Computed values

Mn2Ti3V(PO4)6 (P1) by r²SCAN+U shifted to the HSE06 gap -> calculated energy difference ΔE (absorption onset minus band gap) 0.00 eV, direct absorption onset at α = 10 μm⁻¹ 1.65 eV, α<sub>direct</sub> at λ = 589 nm 0.077 per μm, ideal solar cell efficiency for a 0.5 μm thick absorber with direct absorption only 14.0 %
Bi<sub>2</sub>Ba<sub>5</sub>O<sub>2</sub> (P4/mmm, No. 123) by r²SCAN+rVV10 shifted to the HSE06 gap -> calculated energy difference ΔE (absorption onset minus band gap) 0.27 eV, direct absorption onset at α = 10 μm⁻¹ 1.83 eV, α<sub>direct</sub> at λ = 589 nm 13 per μm, ideal solar cell efficiency for a 0.5 μm thick absorber with direct absorption only 20.0 %
Ba<sub>6</sub>N<sub>3</sub>I<sub>2</sub>Cl (P-3m1, No. 164) by r²SCAN+rVV10 shifted to the HSE06 gap -> calculated energy difference ΔE (absorption onset minus band gap) 0.51 eV, direct absorption onset at α = 10 μm⁻¹ 2.96 eV, α<sub>direct</sub> at λ = 589 nm 0.21 per μm, ideal solar cell efficiency for a 0.5 μm thick absorber with direct absorption only 13.2 %
SnAu<sub>2</sub>CaS<sub>4</sub> (I222, No. 23) by r²SCAN+rVV10 shifted to the HSE06 gap -> calculated energy difference ΔE (absorption onset minus band gap) 1.04 eV, direct absorption onset at α = 10 μm⁻¹ 3.18 eV, α<sub>direct</sub> at λ = 589 nm 0.00 per μm, ideal solar cell efficiency for a 0.5 μm thick absorber with direct absorption only 4.9 %
MgCs<sub>2</sub>Po<sub>2</sub> (Ibam, No. 72) by r²SCAN shifted to the HSE06 gap with spin–orbit coupling -> calculated energy difference ΔE (absorption onset minus band gap) 0.10 eV, direct absorption onset at α = 10 μm⁻¹ 2.89 eV, α<sub>direct</sub> at λ = 589 nm 2.6 per μm, ideal solar cell efficiency for a 0.5 μm thick absorber with direct absorption only 21.4 %
AuAgBaSiTe<sub>4</sub> (C2, No. 5) by r²SCAN+rVV10 shifted to the HSE06 gap -> calculated energy difference ΔE (absorption onset minus band gap) 0.00 eV, direct absorption onset at α = 10 μm⁻¹ 2.21 eV, α<sub>direct</sub> at λ = 589 nm 7.1 per μm, ideal solar cell efficiency for a 0.5 μm thick absorber with direct absorption only 9.0 %
Tl<sub>3</sub>Rb<sub>3</sub>GeO<sub>8</sub> (R-3m, No. 166) by r²SCAN shifted to the HSE06 gap -> calculated energy difference ΔE (absorption onset minus band gap) 0.80 eV, direct absorption onset at α = 10 μm⁻¹ 3.51 eV, α<sub>direct</sub> at λ = 589 nm 0.00 per μm, ideal solar cell efficiency for a 0.5 μm thick absorber with direct absorption only 5.7 %
mercuric chromate (Cmcm, No. 63) by r²SCAN shifted to the HSE06 gap -> calculated energy difference ΔE (absorption onset minus band gap) 0.40 eV, direct absorption onset at α = 10 μm⁻¹ 3.61 eV, α<sub>direct</sub> at λ = 589 nm 0.00 per μm, ideal solar cell efficiency for a 0.5 μm thick absorber with direct absorption only 3.2 %
indium monoselenide (Pnnm, No. 58) by r²SCAN+rVV10 shifted to the HSE06 gap -> calculated energy difference ΔE (absorption onset minus band gap) 0.69 eV, direct absorption onset at α = 10 μm⁻¹ 2.22 eV, α<sub>direct</sub> at λ = 589 nm 7.9 per μm, ideal solar cell efficiency for a 0.5 μm thick absorber with direct absorption only 14.0 %
Sr3As4 (Fdd2) by r²SCAN+rVV10 shifted to the HSE06 gap -> calculated energy difference ΔE (absorption onset minus band gap) 0.29 eV, direct absorption onset at α = 10 μm⁻¹ 1.67 eV, α<sub>direct</sub> at λ = 589 nm 24 per μm, ideal solar cell efficiency for a 0.5 μm thick absorber with direct absorption only 24.6 %
In<sub>4</sub>TlCl<sub>5</sub> (I4/m, No. 87) by r²SCAN+rVV10 shifted to the HSE06 gap -> calculated energy difference ΔE (absorption onset minus band gap) 0.01 eV, direct absorption onset at α = 10 μm⁻¹ 2.90 eV, α<sub>direct</sub> at λ = 589 nm 3.9 per μm, ideal solar cell efficiency for a 0.5 μm thick absorber with direct absorption only 22.8 %
wurtz-stannite MnCu<sub>2</sub>SiSe<sub>4</sub> by r²SCAN shifted to the HSE06 gap -> calculated energy difference ΔE (absorption onset minus band gap) 0.12 eV, direct absorption onset at α = 10 μm⁻¹ 2.92 eV, α<sub>direct</sub> at λ = 589 nm 0.17 per μm, ideal solar cell efficiency for a 0.5 μm thick absorber with direct absorption only 17.8 %
Mn<sub>2</sub>GeSe<sub>4</sub> (I-4, No. 82) by r²SCAN+rVV10 shifted to the HSE06 gap -> calculated energy difference ΔE (absorption onset minus band gap) 0.19 eV, direct absorption onset at α = 10 μm⁻¹ 2.84 eV, α<sub>direct</sub> at λ = 589 nm 0.00 per μm, ideal solar cell efficiency for a 0.5 μm thick absorber with direct absorption only 15.4 %
RaTl<sub>2</sub>O<sub>2</sub> (R-3m, No. 166) by r²SCAN+rVV10 shifted to the HSE06 gap -> calculated energy difference ΔE (absorption onset minus band gap) 0.31 eV, direct absorption onset at α = 10 μm⁻¹ 2.94 eV, α<sub>direct</sub> at λ = 589 nm 0.00 per μm, ideal solar cell efficiency for a 0.5 μm thick absorber with direct absorption only 12.8 %
platinum(II) sulfide (P4<sub>2</sub>/mmc, No. 131) by r²SCAN shifted to the HSE06 gap -> calculated energy difference ΔE (absorption onset minus band gap) 0.48 eV, direct absorption onset at α = 10 μm⁻¹ 2.55 eV, α<sub>direct</sub> at λ = 589 nm 0.95 per μm, ideal solar cell efficiency for a 0.5 μm thick absorber with direct absorption only 17.2 %
TiCuAgS<sub>3</sub> (P2<sub>1</sub>/m, No. 11) by r²SCAN shifted to the HSE06 gap -> calculated energy difference ΔE (absorption onset minus band gap) 0.20 eV, direct absorption onset at α = 10 μm⁻¹ 1.80 eV, α<sub>direct</sub> at λ = 589 nm 25 per μm, ideal solar cell efficiency for a 0.5 μm thick absorber with direct absorption only 26.4 %